{"compound": "Sr₃PbO₄", "space_group": "Fmm2", "method": "DFT-HSE06", "total spin moment per formula unit [μB]": 0.00}
{"compound": "Ga₄SnSb₂Se", "space_group": "I4̄2m", "method": "HSE06+D3", "total spin moment per formula unit [μB]": 0.00}
{"compound": "FeCoPt", "space_group": "Cmcm", "method": "DFT-PBEsol", "remark": "another spin order may be lower", "total spin moment per formula unit [μB]": 4.87}
{"compound": "Al₃Mo₈N₁₆", "space_group": "P6₃/mmc", "method": "DFT-r2SCAN", "total spin moment per formula unit [μB]": 0.00}
{"compound": "HgZn₃S₄", "space_group": "I4̄2m", "method": "r2SCAN+rVV10", "total spin moment per formula unit [μB]": 0.00}
{"compound": "MnCo₂Ga₃", "space_group": "P4/mmm", "method": "HSEsol", "remark": "other calculations of this phase find no net moment", "total spin moment per formula unit [μB]": 3.29}
{"compound": "YNiAl₂", "space_group": "Cmcm", "method": "DFT-r2SCAN", "total spin moment per formula unit [μB]": 0.00}
{"compound": "Eu₂STe", "space_group": "P4/mmm", "method": "PBE+U", "remark": "another spin order may be lower", "total spin moment per formula unit [μB]": 14.0}
{"compound": "MnFeCo2", "space_group": "P2/m", "method": "DFT-PBE", "remark": "another spin order may be lower", "total spin moment per formula unit [μB]": 8.79}
{"compound": "NbVCr₂Al₂", "space_group": "P3̄m1", "method": "DFT-r2SCAN", "remark": "the magnetic order is undecided", "total spin moment per formula unit [μB]": 0.98}
{"compound": "Rb₃Tl₃Bi₂", "space_group": "Cmcm", "method": "r2SCAN+rVV10", "total spin moment per formula unit [μB]": 0.00}
{"compound": "CuZnTeI", "space_group": "R3m", "method": "DFT-PBE", "total spin moment per formula unit [μB]": 0.00}
{"compound": "CaNiO2", "space_group": "P4/mmm", "method": "PBEsol+SOC", "total spin moment per formula unit [μB]": 0.00}
{"compound": "NbCo₄Ag", "space_group": "F4̄3m", "method": "DFT (LDA)", "total spin moment per formula unit [μB]": 2.4}
{"compound": "GdSCl", "space_group": "P4/nmm", "method": "DFT-PBEsol", "remark": "another spin order may be lower", "total spin moment per formula unit [μB]": 7.00}
{"compound": "VHgBr₄", "space_group": "C2/m", "method": "TASK", "remark": "not the ground state", "total spin moment per formula unit [μB]": 3.0}
{"compound": "Zr5Ge3", "space_group": "P63/mcm", "method": "RPBE", "total spin moment per formula unit [μB]": 0.00}
{"compound": "Ag₂AuCoO₄", "space_group": "Pm", "method": "DFT-PBEsol", "total spin moment per formula unit [μB]": 0.00}
{"compound": "Li5Ni2(PO4)3", "space_group": "P21/m", "method": "r2SCAN+U", "remark": "the magnetic order is undecided", "total spin moment per formula unit [μB]": 2.00}
{"compound": "LaY7Pd40Sn8", "space_group": "I4/mmm", "method": "DFT-r2SCAN", "total spin moment per formula unit [μB]": 0.00}
{"compound": "LiSiBO₄", "space_group": "I4̄", "method": "DFT-r2SCAN", "total spin moment per formula unit [μB]": 0.00}
{"compound": "manganese fluorotitanate", "space_group": "Fm3̄m", "method": "HISS", "remark": "other calculations of this phase find no net moment", "total spin moment per formula unit [μB]": 5.00}
{"compound": "CrNbN₂", "space_group": "Imma", "method": "DFT-PBEsol", "remark": "another spin order may be lower", "total spin moment per formula unit [μB]": 2.22}
{"compound": "Ta2Cr3Si", "space_group": "P63/mmc", "method": "r2SCAN+rVV10", "total spin moment per formula unit [μB]": 0.00}
{"compound": "CrSeTe", "space_group": "P3m1", "method": "rev-vdW-DF2", "total spin moment per formula unit [μB]": 2.34}
{"compound": "BaZrWN₄", "space_group": "P1", "method": "DFT-r2SCAN", "total spin moment per formula unit [μB]": 0.00}
{"compound": "Ba2ZnTeO6", "space_group": "Fm-3m", "method": "DFT-r2SCAN", "total spin moment per formula unit [μB]": 0.00}
{"compound": "gallium monoarsenide", "space_group": "P6₂22", "method": "r2SCAN+D4", "total spin moment per formula unit [μB]": 0.00}
{"compound": "ZrCo₂Si₂", "space_group": "I4/mmm", "method": "DFT-PBEsol", "total spin moment per formula unit [μB]": 0.00}
{"compound": "Ta2AlCo5", "space_group": "C222", "method": "optB86b-vdW", "remark": "another spin order may be lower", "total spin moment per formula unit [μB]": 1.81}
{"compound": "BiZnO₂Cl", "space_group": "Pmmn", "method": "r2SCAN+D4", "total spin moment per formula unit [μB]": 0.00}
{"compound": "Ti₆Re₂Os₃Hg₅", "space_group": "P4/mmm", "method": "r2SCAN+rVV10", "total spin moment per formula unit [μB]": 0.00}